## LuZnSn in P6$_{3}$/mmc
phonons alone in r²SCAN, at 300 K results
electron mean free path λ at 300 K (r2SCAN): 20.2 nm